First-principles data

Al4In2As5P (P3m1, No. 156) | SOGGA (remark: doubtful) | relative permittivity ε_r (electronic contribution, averaged over directions): 10.69 | polarization-averaged long-wavelength refractive index: 3.269
SrNb2Se6 (C2/m) | r2SCAN meta-GGA (remark: doubtful) | relative permittivity ε_r (electronic contribution, averaged over directions): 10.11 | polarization-averaged long-wavelength refractive index: 3.179
AcCsSe2 (R-3m, No. 166) | r2SCAN+D3(BJ)-ATM | relative permittivity ε_r (electronic contribution, averaged over directions): 4.503 | polarization-averaged long-wavelength refractive index: 2.122 | extraordinary minus ordinary refractive index: -0.165
Ba2Zn2Sb2O (P63/mmc) | DFT (PBEsol) (remark: doubtful: two programs disagree under PBEsol) | relative permittivity ε_r (electronic contribution, averaged over directions): 12.89 | polarization-averaged long-wavelength refractive index: 3.590
GaCd2CsSe4 (I-42m, No. 121) | r2SCAN meta-GGA (remark: doubtful: a reported test of magnetic order or of stability may not show what is said of it) | relative permittivity ε_r (electronic contribution, averaged over directions): 6.954
CdZnSr2O2Te2 (Cm, No. 8) | DFT (PBEsol) | relative permittivity ε_r (electronic contribution, averaged over directions): 6.089 | polarization-averaged long-wavelength refractive index: 2.468
ZnTe (F-43m), +3% shear strain between [001] and [110] | HLE16 | relative permittivity ε_r (electronic contribution, averaged over directions): 6.381 | polarization-averaged long-wavelength refractive index: 2.526; vs measured: unstrained ZnTe (cubic, point group -43m, F-43m): refractive index = 3.06 (single crystal, at 589 nm); unstrained ZnTe (sphalerite, F-43m): electronic permittivity = 7.28
Rb2Na4Ag2S3O (Pm) | r2SCAN meta-GGA | relative permittivity ε_r (electronic contribution, averaged over directions): 3.451 | polarization-averaged long-wavelength refractive index: 1.858
rhombohedral BaTiO3 (R3m) | AK13 | relative permittivity ε_r (electronic contribution, averaged over directions): 5.223 | polarization-averaged long-wavelength refractive index: 2.285 | extraordinary minus ordinary refractive index: -0.121; vs measured: BaTiO3 (P4mm): electronic permittivity = 5.76 (square of refractive index), size of the birefringence = 0.097 (single crystal, at 450 nm); BaTiO3 (cubic): refractive index = 2.42 (at 633 nm, above Curie temperature)
AgCsSi2 (P42/mmc, No. 131) | r2SCAN+D3(BJ) (remark: doubtful) | relative permittivity ε_r (electronic contribution, averaged over directions): 5.652 | polarization-averaged long-wavelength refractive index: 2.377
Mg2SnGeO6 (C2/m) | DFT (PBEsol) | relative permittivity ε_r (electronic contribution, averaged over directions): 4.150 | polarization-averaged long-wavelength refractive index: 2.037